Computed values

NiRuSbO₆ [P3̄1c] by r²SCAN+U => rms vibrational amplitude of oxygen in the c direction at 298 K 0.075 Å, r.m.s. amplitude of thermal vibration of O transverse to the c-axis at T = 298 K 0.071 Å
BaSrMnS₃ [Pnma] by r²SCAN+rVV10 => square root of the a-axis mean-square displacement of Mn at 298 K 0.103 Å, root-mean-square displacement of manganese atoms along b at 298 K 0.095 Å, rms vibrational amplitude of manganese in the c direction at 298 K 0.102 Å, square root of the a-axis mean-square displacement of S at 298 K 0.106 Å, root-mean-square displacement of sulfur atoms along b at 298 K 0.096 Å, rms vibrational amplitude of sulfur in the c direction at 298 K 0.100 Å
Nd₃Si₂O₈Cl [C2/c] by DFT (r2SCAN) => square root of the a-axis mean-square displacement of O at 298 K 0.092 Å, root-mean-square displacement of oxygen atoms along b at 298 K 0.083 Å, rms vibrational amplitude of oxygen in the c direction at 298 K 0.081 Å, square root of the a-axis mean-square displacement of Cl at 298 K 0.096 Å, root-mean-square displacement of chlorine atoms along b at 298 K 0.100 Å, rms vibrational amplitude of chlorine in the c direction at 298 K 0.230 Å
beta-Ag2Te [P21/c] by DFT (r2SCAN) => square root of the a-axis mean-square displacement of Ag at 298 K 0.146 Å, root-mean-square displacement of silver atoms along b at 298 K 0.173 Å, rms vibrational amplitude of silver in the c direction at 298 K 0.154 Å, square root of the a-axis mean-square displacement of Te at 298 K 0.120 Å, root-mean-square displacement of tellurium atoms along b at 298 K 0.124 Å, rms vibrational amplitude of tellurium in the c direction at 298 K 0.121 Å
BaAl₂Te₂Se₂ [Cccm] by r²SCAN+rVV10 => square root of the a-axis mean-square displacement of Te at 298 K 0.104 Å, root-mean-square displacement of tellurium atoms along b at 298 K 0.108 Å, rms vibrational amplitude of tellurium in the c direction at 298 K 0.136 Å, square root of the a-axis mean-square displacement of Se at 298 K 0.114 Å, root-mean-square displacement of selenium atoms along b at 298 K 0.134 Å, rms vibrational amplitude of selenium in the c direction at 298 K 0.113 Å
CuHPO4 [R-3] by DFT (r2SCAN) => rms vibrational amplitude of oxygen in the c direction at 298 K 0.100 Å, r.m.s. amplitude of thermal vibration of O transverse to the c-axis at T = 298 K 0.103 Å
Rb3Ta(O2)4 [I-42m] by DFT (r2SCAN) => rms vibrational amplitude of rubidium in the c direction at 298 K 0.194 Å, r.m.s. amplitude of thermal vibration of Rb transverse to the c-axis at T = 298 K 0.135 Å, rms vibrational amplitude of tantalum in the c direction at 298 K 0.103 Å, r.m.s. amplitude of thermal vibration of Ta transverse to the c-axis at T = 298 K 0.097 Å, rms vibrational amplitude of oxygen in the c direction at 298 K 0.142 Å, r.m.s. amplitude of thermal vibration of O transverse to the c-axis at T = 298 K 0.140 Å
C₈H₈N₂Na₂O₁₄U [P1̄] by r²SCAN+U => square root of the a-axis mean-square displacement of C at 298 K 0.120 Å, root-mean-square displacement of carbon atoms along b at 298 K 0.117 Å, rms vibrational amplitude of carbon in the c direction at 298 K 0.114 Å, square root of the a-axis mean-square displacement of O at 298 K 0.156 Å, root-mean-square displacement of oxygen atoms along b at 298 K 0.158 Å, rms vibrational amplitude of oxygen in the c direction at 298 K 0.151 Å
Ba3MnTa2O9 [P-3m1] by r²SCAN+U => rms vibrational amplitude of oxygen in the c direction at 298 K 0.090 Å, r.m.s. amplitude of thermal vibration of O transverse to the c-axis at T = 298 K 0.090 Å
monoclinic Pb3(PO4)2 [C2/c] by r²SCAN+rVV10 => square root of the a-axis mean-square displacement of Pb at 298 K 0.101 Å, root-mean-square displacement of lead atoms along b at 298 K 0.131 Å, rms vibrational amplitude of lead in the c direction at 298 K 0.142 Å, square root of the a-axis mean-square displacement of P at 298 K 0.084 Å, root-mean-square displacement of phosphorus atoms along b at 298 K 0.104 Å, rms vibrational amplitude of phosphorus in the c direction at 298 K 0.097 Å
La₅Sn₃ [P6₃/mcm] by DFT (r2SCAN) => rms vibrational amplitude of lanthanum in the c direction at 298 K 0.120 Å, r.m.s. amplitude of thermal vibration of La transverse to the c-axis at T = 298 K 0.109 Å, rms vibrational amplitude of tin in the c direction at 298 K 0.116 Å, r.m.s. amplitude of thermal vibration of Sn transverse to the c-axis at T = 298 K 0.098 Å
AgVP₂S₆ [P2/c] by r²SCAN+rVV10 => square root of the a-axis mean-square displacement of Ag at 298 K 0.240 Å, root-mean-square displacement of silver atoms along b at 298 K 0.167 Å, rms vibrational amplitude of silver in the c direction at 298 K 0.241 Å, square root of the a-axis mean-square displacement of V at 298 K 0.121 Å, root-mean-square displacement of vanadium atoms along b at 298 K 0.107 Å, rms vibrational amplitude of vanadium in the c direction at 298 K 0.090 Å